First-principles data

δ-AlO3H3 by DFT-r2SCAN → vibrational free energy (50 K) 189 meV/atom, vibrational free energy (100 K) 188 meV/atom, vibrational free energy (200 K) 186 meV/atom, vibrational free energy (298 K) 179 meV/atom, vibrational free energy (600 K) 136 meV/atom, vibrational free energy (1000 K) 37 meV/atom
monoclinic Al2GaN3 (space group Cm) by DFT-r2SCAN → vibrational free energy (50 K) 92 meV/atom, vibrational free energy (100 K) 91 meV/atom, vibrational free energy (200 K) 87 meV/atom, vibrational free energy (298 K) 78 meV/atom, vibrational free energy (600 K) 18 meV/atom, vibrational free energy (1000 K) -113 meV/atom
monoclinic Fe2CaSi4O12 (space group C2) by r2SCAN+U → vibrational free energy (50 K) 90 meV/atom, vibrational free energy (100 K) 90 meV/atom, vibrational free energy (200 K) 84 meV/atom, vibrational free energy (298 K) 72 meV/atom, vibrational free energy (600 K) 4 meV/atom, vibrational free energy (1000 K) -138 meV/atom
monoclinic In2Ba2O5 (space group C2/m) by DFT-r2SCAN → vibrational free energy (50 K) 47 meV/atom, vibrational free energy (100 K) 44 meV/atom, vibrational free energy (200 K) 28 meV/atom, vibrational free energy (298 K) 4 meV/atom, vibrational free energy (600 K) -111 meV/atom, vibrational free energy (1000 K) -321 meV/atom
orthorhombic HfAg2S3 (space group Cmce) by DFT-r2SCAN → vibrational free energy (50 K) 29 meV/atom, vibrational free energy (100 K) 22 meV/atom, vibrational free energy (200 K) -2 meV/atom, vibrational free energy (298 K) -37 meV/atom, vibrational free energy (600 K) -186 meV/atom, vibrational free energy (1000 K) -444 meV/atom
monoclinic AlGaBaO4 (space group C2) by DFT-r2SCAN → vibrational free energy (50 K) 69 meV/atom, vibrational free energy (100 K) 66 meV/atom, vibrational free energy (200 K) 54 meV/atom, vibrational free energy (298 K) 35 meV/atom, vibrational free energy (600 K) -60 meV/atom, vibrational free energy (1000 K) -239 meV/atom
m-NbLaO4 by DFT-r2SCAN → vibrational free energy (50 K) 63 meV/atom, vibrational free energy (100 K) 61 meV/atom, vibrational free energy (200 K) 50 meV/atom, vibrational free energy (298 K) 32 meV/atom, vibrational free energy (600 K) -61 meV/atom, vibrational free energy (1000 K) -241 meV/atom
tetragonal HgCuAgSiS4 (space group I-4) by DFT-r2SCAN → vibrational free energy (50 K) 37 meV/atom, vibrational free energy (100 K) 32 meV/atom, vibrational free energy (200 K) 11 meV/atom, vibrational free energy (298 K) -20 meV/atom, vibrational free energy (600 K) -155 meV/atom, vibrational free energy (1000 K) -393 meV/atom